Calculations on TaNbSe8 (P422, tetragonal) with PBE yield a cell volume V (10 atoms) of 234.7 Å³ and a volume per atom of 23.47 Å³. Calculations on silicon carbide (Amm2, orthorhombic) with PET-OMAD-S (machine-learned potential) yield a cell volume V of 173.8 Å³, a number of formula units Z of 8 and a volume per atom of 10.86 Å³.